compound & symmetry & functional & result \\
\hline
Ge$_{3}$O$_{8}$Sn & No. 12 & SevenNet-0 (machine-learned potential) & unit cell volume 250.0 Å³; number of formula units Z 2 \\
H$_{4}$V$_{2}$Zr & No. 88 & optB86b-vdW & cell volume 231.1 Å³; number of formula units Z 4 \\
YAl3N4 & Pm & PBEsol & unit cell volume 97.55 Å³; number of formula units Z 1; volume per atom 12.19 Å³ \\
BaCdAsF & P4/nmm & PBEsol+D3(BJ) & volume of the conventional unit cell (Z = 2) 174.2 Å³ \\
NdSb$_{3}$Te$_{6}$ & No. 166 & HSE06+D3 & cell volume (hexagonal axes) 1904 Å³; number of atoms in the cell 60 \\
OV & No. 63 & r2SCAN+U & unit cell volume 160.2 Å³; number of formula units Z 8; volume per atom 10.01 Å³ \\
CuO$_{3}$Pd & No. 2 & r2SCAN+U & conventional cell volume 105.4 Å³; number of atoms in the cell 10; volume per atom 10.54 Å³ \\
NbC2 & P63/mmc & HSE06 & unit cell volume 108.0 Å³; number of atoms in the cell 12 \\
K2NaLiTe2 & P-4m2 & PET-OMat-S (machine-learned potential) & unit cell volume 200.1 Å³; number of formula units Z 1 \\
CuPt-ordered AsIn$_{2}$Sb & No. 160 & r2SCAN & unit cell volume (hexagonal axes) 381.9 Å³; number of formula units Z 3 \\
AuBa$_{2}$In$_{4}$Li & No. 38 & PET-OMat-S (machine-learned potential) & cell volume V 478.8 Å³; number of atoms in the cell 16; volume per atom 29.92 Å³ \\
CdHg$_{2}$Se$_{3}$ & No. 156 & PBEsol & volume of the conventional unit cell (6 atoms) 172.6 Å³ \\
O$_{12}$V$_{5}$ & No. 5 & CHGNet 0.3.0 (machine-learned potential) & unit cell volume 507.3 Å³; number of formula units Z 2 \\
β-brass (CuZn) & - & PET-OMAD-S (machine-learned potential) & volume of the conventional unit cell 24.62 Å³; number of atoms in the cell 2; volume per atom 12.31 Å³ \\
RbMgScF6 & F-43m & r2SCAN & volume of the conventional unit cell (Z = 4) 526.3 Å³ \\
L21 FeRu$_{2}$Sn & - & r2SCAN & volume of the unit cell (Z = 4) 236.5 Å³ \\
β-MnNaO$_{2}$ & - & r2SCAN+U+rVV10 & conventional cell volume 85.04 Å³; number of formula units Z 2 \\
C$_{2}$HfNb & No. 123 & PBEsol & unit cell volume (Z = 1) 46.22 Å³; volume per atom 11.56 Å³ \\
BaSe2O & P-421m & HSE06 & unit cell volume 211.5 Å³; number of atoms in the cell 8 \\
ordered Cs$_{0.5}$K$_{2.5}$As & No. 156 & SCAN+rVV10 & conventional cell volume 306.3 Å³; number of atoms in the cell 8; volume per atom 38.28 Å³ \\
chalcopyrite As$_{2}$GeMg & - & r2SCAN+rVV10 & volume of the unit cell (Z = 4) 390.7 Å³; volume per atom 24.42 Å³ \\
Al$_{5}$Na$_{2}$Si$_{2}$Zr & No. 139 & r2SCAN+rVV10 & unit cell volume 383.2 Å³; number of formula units Z 2 \\
LaSb$_{3}$Se$_{2}$Te$_{7}$ & No. 160 & r2SCAN & cell volume V (hexagonal axes) 1324 Å³; number of formula units Z 3 \\
BiAlTe3 & P21/m & PBEsol & unit cell volume (10 atoms) 362.1 Å³ \\